PBE run on RbReF5 (C2/m) finished: μ_0M (PBE) = 0.00 T